| compound | symmetry | method | result |
|---|---|---|---|
| MnCoNiS₃ | P2₁/m | r2SCAN+rVV10 | M_tot (monolayer) 0.30 μB per formula unit; layer thickness between outermost atomic planes 3.03 angstrom; interlayer d-spacing of the bulk 5.68 angstrom; shortest interlayer contact 3.46 angstrom |
| CrSeBr (chromium selenide bromide) | Pmmn | r2SCAN+rVV10 | M_tot (monolayer) 3 μB per formula unit; layer thickness between outermost atomic planes 5.68 angstrom; strain ε of the layer when freed from the bulk -0.3 %; interlayer d-spacing of the bulk 7.79 angstrom; shortest interlayer contact 3.78 angstrom |
| VHf₂Te₆ | C2/m | r2SCAN+rVV10 | M_tot (monolayer) 1.74 μB per formula unit; layer thickness between outermost atomic planes 3.57 angstrom; interlayer d-spacing of the bulk 6.94 angstrom; shortest interlayer contact 4.05 angstrom |
| Eu₂O₃H₂ | P3̄m1 | r2SCAN+rVV10 | M_tot (monolayer) 14 μB per formula unit; layer thickness between outermost atomic planes 7.24 angstrom; strain ε of the layer when freed from the bulk 0.7 %; interlayer d-spacing of the bulk 8.15 angstrom; shortest interlayer contact 2.26 angstrom |